Within EAM (force field), AlCo₃ (I4/mmm) is found to have a cell volume V (8 atoms) of 96.34 Å³. Within r2SCAN+rVV10, Cu₂BaSi (R3m) is found to have a unit cell volume (hexagonal axes) of 255.7 Å³ and a number of formula units Z of 3. Al₈Pt₃NiRu₄ (I4/mmm) was studied in GGA-PBEsol, where its unit cell volume equals 424.4 Å³ and its number of formula units Z equals 2. ZnCdPt₂ (P4/mmm) was studied in DFT-LDA, where its unit-cell volume equals 59.62 Å³ and its number of atoms in the cell equals 4. InRhCa₂Ba (P4/mmm) was studied in r²SCAN, where its unit cell volume equals 160.7 Å³ and its number of atoms in the cell equals 5. Within r²SCAN, V4CuRe3As4 (I4mm) is found to have a unit cell volume (24 atoms) of 344.7 Å³. Within r²SCAN, Cr₃ScSe₄S₂ (P1̄) is found to have a unit cell volume (Z = 1) of 204.7 Å³. Within GGA-PBEsol, AlZnAu₂Mg (P3m1) is found to have a volume of the conventional unit cell of 88.94 Å³ and a number of formula units Z of 1. Be₂LiCsI₃Br₃ (P1) was studied in r2SCAN+rVV10, where its unit-cell volume equals 317.5 Å³, its number of atoms in the cell equals 10 and its volume per atom equals 31.75 Å³. NiWB₂ (Pnma) was studied in r²SCAN, where its cell volume (Z = 4) equals 145.3 Å³. Within r2SCAN+rVV10, Se (C2) is found to have a cell volume (6 atoms) of 161.1 Å³. Within HSE, VAuS₂ (R3̄m) is found to have a conventional cell volume (hexagonal axes, Z = 3) of 201.7 Å³. Within MACE-MPA-0 (machine-learned potential), AgNi₃Co₄ (P4̄m2) is found to have a cell volume of 94.79 Å³, a number of formula units Z of 1 and a volume per atom of 11.85 Å³. Within r²SCAN, Ga₂Sc₅Te₂ (Cmce) is found to have a unit-cell volume (36 atoms) of 799.9 Å³. Within GGA-PBEsol, ScTa (P-3m1) is found to have a volume of the unit cell of 79.76 Å³, a number of atoms in the cell of 4 and a volume per atom of 19.94 Å³. Within SevenNet-0 (machine-learned potential), Na₄Se₃S (P3m1) is found to have a unit-cell volume of 201.7 Å³ and a number of formula units Z of 1. Within PET-OMAD-S+D3(BJ) (machine-learned potential), Sc₆SnTe₁₀ (R3̄m) is found to have a volume of the unit cell (hexagonal axes, 51 atoms) of 1380 Å³. In₃Sb₃SeTe₈ (Cm) was studied in PBE+D3(BJ), where its cell volume equals 909.1 Å³ and its number of formula units Z equals 2. Within GGA-PBEsol, In2Ga2As3Sb (Pm) is found to have a volume of the unit cell of 214.0 Å³ and a number of formula units Z of 1. PaLi₃Se₄ (P2/c) was studied in r²SCAN, where its volume of the unit cell (16 atoms) equals 355.8 Å³ and its volume per atom equals 22.24 Å³. Li₂Na₂Rb₃CsTe₄ (Fmm2) was studied in PET-OMat-S (machine-learned potential), where its volume of the unit cell equals 1763 Å³ and its number of formula units Z equals 4. Within r²SCAN, VScO₄ (Cmcm) is found to have a unit cell volume (Z = 4) of 314.3 Å³. (C₂H₄O₂)₂(Cl₂) (P1̄) was studied in r2SCAN+D4, where its volume of the conventional unit cell equals 212.9 Å³ and its number of atoms in the cell equals 18. Within r²SCAN, Nb₄Na₂O₁₁ (Cc) is found to have a unit-cell volume of 826.9 Å³, a number of formula units Z of 4 and a volume per atom of 12.16 Å³.